Calculated properties

crystal; space group; theory; remark; result
vanadium palladium germanide VPd₇Ge₂; No. 139; r2SCAN; -; "unit cell volume 314.3 Å³; number of formula units Z 2"
W-Fe-Pt compound WFe₂Pt; No. 119; r2SCAN; doubtful; "cell volume V (Z = 2) 107.9 Å³; volume per atom 13.49 Å³"
molybdenum oxide MoO₂; No. 87; r²SCAN+U; -; "unit cell volume 1014 Å³; number of atoms in the cell 72"
Nb-Mn-Co-Ga compound NbMnCoGa; No. 216; PBEsol; -; "cell volume 202.6 Å³; number of atoms in the cell 16"